Task: estimate the PBEsol+DMFT result for Y6Ni2Li3CuAl6 [P-6].
Answer: electronic heat capacity coefficient γ 40.36 mJ/(mol K²)

Q: What does PBEsol+DMFT give for NbTe2 [R3m]?
A: The electronic heat capacity coefficient γ is 8.931 mJ/(mol K²).
Experimentally, NbTe2 (C2/m) has a Sommerfeld coefficient of 3 mJ/(mol K²).